DFT results

formula  symmetry  functional  unit cell volume [Å³]  number of formula units Z
Al₄PAs₃  Pmm2  PET-OMat-S (machine-learned potential)  182.7  1